formula & symmetry & case & method & remark & result & expt. \\
\hline
InBiK₂S₄ & No. 10 & - & r²SCAN+rVV10 & - & energy offset between the first and second valence bands 0.62 eV & - \\
AuK₄RbAs₂ & No. 166 & cell parameters taken from RbK₄AuSb₂ & r²SCAN & - & softest optical mode frequency at q = 0 (negative if unstable) 23.08 cm-1 & - \\
GeS & No. 159 & - & optB86b-vdW & - & crystal density 3.89 g/cm3; signed distance to the hull of all other phases (positive above) 40 meV per atom & GeS (amorphous): density 3.31 g/cm³ \\
Zr5N2 & C2/c & - & r²SCAN & - & Vzz(N) 0.67 ×10²¹ V/m²; quadrupole asymmetry parameter for nitrogen 0.25; magnitude of the N quadrupole coupling constant 0.329 MHz; highest ν_NQR(N) 0.267 MHz & - \\
(210) NiKBO₃ surface & No. 198 & - & r²SCAN+U & - & E_surf 0.72 J m⁻² & - \\
(100) USiS surface & No. 129 & 9.3 Å thick layer & LDA & doubtful: it includes the strain energy of another functional's geometry & E_surf 1.84 J m⁻² & - \\
AuTi₄C₃ & No. 194 & - & r²SCAN & - & nearest-neighbour Ti–C distance 2.07 Å; nearest-neighbour Ti–Au distance 2.87 Å & - \\
ZrBa₄Se₆ & No. 167 & - & r²SCAN & - & crystal density 5.22 g/cm3; signed distance to the hull of all other phases (positive above) -15 meV per atom; cohesive energy (E_coh) 4.84 eV atom⁻¹ & - \\
(001) Fe₂BaAs₂ surface & No. 139 & - & r²SCAN & - & surface ionization potential (IP) 1.17 eV & - \\
HfSiO₄ glass & - & - & r²SCAN+rVV10 & a learned potential made the glass & density ρ 5.42 g/cm3 & - \\
Sn₃Ag₂Ca & No. 191 & cell parameters taken from BaAg₂Sn₃ & HSEsol & - & softest optical mode frequency at q = 0 (negative if unstable) 12.86 cm-1 & - \\
Sr₄SiGeO₈ & No. 22 & [100], [001] shear strain component = +1.5% & HSE & - & softest optical mode frequency at q = 0 (negative if unstable) 72.62 cm-1 & - \\
(011̄2) Bi₄La₈SbTe₃ surface & No. 166 & outermost layer La₄Bi₂SbTe, subsurface La₄Bi₂Te₂ and, on the other side, outermost layer La₄Bi₂Te₂, subsurface La₄Bi₂SbTe & r²SCAN+rVV10 & - & mean surface energy γ 0.63 J m⁻²; mean direction-averaged surface stress (tensile positive) 0.9 N/m & - \\
Ti₆C₂O₃N & No. 12 & - & r²SCAN & - & density of states at the Fermi level 0.43 per eV per atom & - \\
germanium-silicon-antimony-tellurium-sulfur glass (28 at.% Ge, 17 at.% Si, 8 at.% Sb, 17.9 at.% Te and 29.1 at.% S) & - & - & a learned potential & - & density (d) 3.663 g/cm3; atomic density 32.928 atoms/nm³; MCN 3.030 & - \\
CaPb₂AsBr₂Cl & No. 123 & - & r²SCAN & doubtful & softest optical mode frequency at q = 0 (negative if unstable) -71.50 cm-1 & - \\
PdGeAs₄ & No. 14 & - & r²SCAN & - & density of states at the Fermi level 0.19 per eV per atom & - \\
Al₃ScC₃ & No. 194 & - & r²SCAN+rVV10 & - & crystal density 3.33 g/cm3; signed distance to the hull of all other phases (positive above) -84 meV per atom; cohesive energy (E_coh) 6.01 eV atom⁻¹ & - \\
ordered Ta₀.₂₅Nb₀.₇₅S₂ & No. 12 & - & GFN1-xTB (tight binding) & - & bulk modulus 80 GPa & - \\
NbCuK₂S₄ & No. 70 & - & HSE & - & calculated energy band gap 2.99 eV & - \\
tetragonal MgBa₂Si₂O₇ & - & at 600 kelvin & r²SCAN & - & frequency at 50% cumulative lattice thermal conductivity 47 cm-1; frequency at 90% cumulative lattice thermal conductivity 372 cm-1 & - \\
In₃Ni₂Sr & No. 63 & - & r²SCAN & - & L* (CIELAB colour) 75; a* coordinate in CIELAB color space 3; color parameter b* -3; C*ab 5 & - \\
PbFeP2O7 & P21/c & - & HSE & - & maximum absolute site-projected moment within Fe spheres 3.42 μ_B & - \\
Ta₃LiB₈ & No. 191 & - & r²SCAN & - & modulus of rigidity 145.2 GPa; Young modulus 351 GPa & - \\